Simulation summary

[r2SCAN+U] niobium vanadium fluoride (NbVF₆) (space group P-1, #2): T_Curie = 45 K, magnetic transition temperature from mean-field theory (MFT) = 70 K, Weiss temperature = 38 K, bandwidth of the spin-wave dispersion = 53 meV, spin wave stiffness parameter Dsw = 33 meV Å², A_exch = 0.46 pJ/m
[r²SCAN] tantalum iron boride (Ta₂FeB₂) (space group Immm, #71): T_Curie = 485 K, magnetic transition temperature from mean-field theory (MFT) = 617 K, Weiss temperature = 617 K, bandwidth of the spin-wave dispersion = 250 meV, spin wave stiffness parameter Dsw = 307 meV Å², A_exch = 4.5 pJ/m
[r²SCAN] V₆CrSn intermetallic (space group Pm-3, #200): T_Curie = 557 K, magnetic transition temperature from mean-field theory (MFT) = 737 K, bandwidth of the spin-wave dispersion = 446 meV
[r2SCAN+U] rubidium vanadium fluoride (Rb₂VF₆) (space group Immm, #71): T_Curie = 0.24 K, magnetic transition temperature from mean-field theory (MFT) = 0.32 K, Weiss temperature = 0.32 K, bandwidth of the spin-wave dispersion = 0.38 meV, spin wave stiffness parameter Dsw = 0.85 meV Å², A_exch = 0.00 pJ/m
[r²SCAN] Ti₂NiAl₃ intermetallic (space group P6₃/mmc, #194): T_Curie = 306 K, magnetic transition temperature from mean-field theory (MFT) = 550 K, Weiss temperature = 550 K, bandwidth of the spin-wave dispersion = 441 meV
[r²SCAN] strontium silver ruthenium oxide (Sr₂AgRuO₆) (space group R3, #146): T_Curie = 392 K, magnetic transition temperature from mean-field theory (MFT) = 533 K, Weiss temperature = -297 K, bandwidth of the spin-wave dispersion = 338 meV, spin wave stiffness parameter Dsw = 1700 meV Å², A_exch = 5.1 pJ/m
[r2SCAN+U] europium chloride (Eu₂Cl₅) (space group C2/c, #15): T_Curie = 7.2 K, magnetic transition temperature from mean-field theory (MFT) = 10 K, Weiss temperature = 10 K, bandwidth of the spin-wave dispersion = 1.3 meV
[r2SCAN+U] yttrium nickel platinum oxide (Y₂NiPtO₆) (space group P2₁/c, #14): T_Curie = 9.9 K, magnetic transition temperature from mean-field theory (MFT) = 13 K, Weiss temperature = 13 K, bandwidth of the spin-wave dispersion = 4.7 meV, spin wave stiffness parameter Dsw = 15 meV Å², A_exch = 0.11 pJ/m
[r²SCAN] strontium yttrium iridium oxide (Sr₂YIrO₆) (space group Fm-3m, #225): T_Curie = 215 K, magnetic transition temperature from mean-field theory (MFT) = 302 K, Weiss temperature = 302 K, bandwidth of the spin-wave dispersion = 133 meV
[r²SCAN] lanthanum titanium gold germanide (La₂TiAu₃Ge₄) (space group P-4m2, #115): T_Curie = 142 K, magnetic transition temperature from mean-field theory (MFT) = 255 K, Weiss temperature = 255 K, bandwidth of the spin-wave dispersion = 181 meV
[r²SCAN] Ni2RhZn (space group Cmmm): T_Curie = 118 K, magnetic transition temperature from mean-field theory (MFT) = 151 K, Weiss temperature = 151 K, bandwidth of the spin-wave dispersion = 390 meV
[r2SCAN+U] Li₄MnCl₆F (space group I-4m2, #119): T_Curie = 36 K, magnetic transition temperature from mean-field theory (MFT) = 47 K, Weiss temperature = 47 K, bandwidth of the spin-wave dispersion = 13 meV, spin wave stiffness parameter Dsw = 47 meV Å², A_exch = 0.29 pJ/m